| Formula | Space group | Method | Result |
|---|---|---|---|
| Sr2RuSnO6 | P4/mcc | PBEsol | unit cell volume (Z = 2) 253.0 Å³ |
| ZrSn2S6 | C2/m | PBE+D3(BJ) | volume of the unit cell (18 atoms) 403.4 Å³ |
| strontium iridium germanide Sr<sub>2</sub>IrGe | R3m, no. 160 | PBEsol | cell volume (hexagonal axes, Z = 3) 385.6 Å³; volume per atom 32.13 Å³ |
| PtVO4 | I41md | r2SCAN+U | unit-cell volume 248.6 Å³; number of atoms in the cell 24; volume per atom 10.36 Å³ |
| indium gallium nitride InGaN<sub>2</sub> | P3m1, no. 156 | PBEsol+D3(BJ) | cell volume V 53.35 Å³; number of formula units Z 1 |
| CdSnTeO<sub>6</sub> | P312, no. 149 | SCAN+rVV10 | unit cell volume (Z = 1) 115.0 Å³ |
| intermetallic HfZn<sub>3</sub>Ga<sub>3</sub> | R-3m, no. 166 | HSE06 | unit cell volume (hexagonal axes, Z = 3) 382.7 Å³ |
| SiC (silicon carbide) | P4<sub>2</sub>/mnm, no. 136 | SevenNet-l3i5 (machine-learned potential) | volume of the conventional unit cell 88.02 Å³; number of atoms in the cell 8 |
| BeZn5Te6 | P3m1 | r2SCAN | unit-cell volume 331.4 Å³; number of atoms in the cell 12 |
| titanium tin oxide Ti<sub>3</sub>SnO<sub>8</sub> | Immm, no. 71 | rigid-ion Morse (force field) | cell volume V (24 atoms) 260.2 Å³; volume per atom 10.84 Å³ |
| strontium copper plutonium sulfide Sr<sub>2</sub>CuPuS<sub>5</sub> | Cmc2<sub>1</sub>, no. 36 | r2SCAN | unit cell volume (Z = 4) 846.4 Å³; volume per atom 23.51 Å³ |
| AlSI | Pmn21 | r2SCAN+D3(BJ) | unit-cell volume 178.3 Å³; number of atoms in the cell 6 |
| Ti2VC2Si | P63mc | N12 | cell volume 131.3 Å³; number of formula units Z 2 |
| ZnSnSb<sub>2</sub> (zinc tin antimonide) | Fdd2, no. 43 | MACE-MPA-0+D3(BJ) (machine-learned potential) | volume of the conventional unit cell (32 atoms) 988.8 Å³; volume per atom 30.90 Å³ |
| Cu<sub>2</sub>ZnSiSe<sub>4</sub> (copper zinc silicon selenide) | I-42m, no. 121 | PET-OMAD-S (machine-learned potential) | unit cell volume (16 atoms) 331.7 Å³ |
| Cu7Si | Fm-3m | WC | volume of the unit cell 370.9 Å³; number of atoms in the cell 32 |